Negative charge carriers (e⁻) in SnGe3Te4 (space group R3m, rhombohedral) was studied in r2SCAN+SOC (remark: The undoped crystal's own electrons and holes change the coefficient by 10 μV/K or more up to 10¹⁸ per cm³ at 300 K, up to 10¹⁹ at 600 K and up to 10²⁰ at 900 K, and the second set's often at heavier doping and lower temperature too. Those values, of which some even have their sign reversed, hang on the gap, and on giving electrons and holes the same relaxation time. r2SCAN usually makes a gap too narrow. HSE06 gives these bands a gap of 0.17 eV), where its (S²σ/τ)_max at T = 300 K equals 17 ×10¹⁰ W/(m K² s), its (S²σ/τ)_max at T = 600 K equals 63 ×10¹⁰ W/(m K² s) and its (S²σ/τ)_max at T = 900 K equals 130 ×10¹⁰ W/(m K² s).

Within r²SCAN, ScCoGe (space group P-62m, hexagonal) is found to have a density of states at the Fermi level of 0.26 per eV per atom.

Sc8Ga2Al (space group Immm, orthorhombic) was studied in r²SCAN, where its maximum local spin magnetic moment μ_spin within a sphere equals 0.57 μ_B.

Within r2SCAN+U, CaCrTi(PO4)3 (space group R3c, rhombohedral) is found to have an rms displacement of P along c at 298 K of 0.068 Å, a root-mean-square displacement of phosphorus perpendicular to the c axis at 298 K of 0.061 Å, an rms displacement of O along c at 298 K of 0.098 Å and a root-mean-square displacement of oxygen perpendicular to the c axis at 298 K of 0.105 Å.

Holes in Sr2Sb2O2Se3 (space group C2/m) was studied in HSE06+SOC, where its highest power factor normalised by the relaxation time at 300 K with a Seebeck coefficient of magnitude no less than 100 microvolts per K equals 4.5 ×10¹⁰ W/(m K² s) and its highest power factor normalised by the relaxation time at 600 K with a Seebeck coefficient of magnitude no less than 100 microvolts per K equals 25 ×10¹⁰ W/(m K² s).

V3PtB4 (space group Pmmm, orthorhombic) (+3% biaxial strain in (001), no Poisson relaxation) was studied in r²SCAN, where its D(E) averaged from about 0.2 eV below to about 0.2 eV above EF equals 0.741 states/eV per atom, its strain energy per atom equals 29.16 meV per atom and its direction-averaged in-plane stress σip (positive for tension) equals 15.77 GPa.

Ag3NbS4 (space group Pmn21, orthorhombic) was studied in r²SCAN, where its average Bader charge of Ag equals 0.48 e, its average Bader charge of Nb equals 1.92 e and its average Bader charge of S equals -0.84 e.

YCu2GeP (space group I4mm) was studied in HSE06, where its D(E) averaged from about 0.2 eV below to about 0.2 eV above EF equals 0.308 states/eV per atom.